DFT results

According to DFT-LDA, Bi1 O2 S1 Sc1 (P4mm) has a unit cell volume of 85.66 Å³, a number of formula units Z of 1 and a volume per atom of 17.13 Å³.